First-principles data

When GaSb (gallium(III) antimonide) is calculated with r2SCAN meta-GGA, the volume is 28.8 Å³ per atom. When BaCaAuBi (space group No. 216) is calculated with DFT (PBEsol), the volume is 30.5 Å³ per atom. When VRu2Ga (space group No. 225) is calculated with rSCAN, the volume is 13.4 Å³ per atom. We ran PET-OMat-S (machine-learned potential) on MgSc2Ga (space group P4/mmm) (remark: doubtful: it relaxed to a cell whose proportions differ from the given one's by over 8%) and found that its volume is 20.6 Å³ per atom.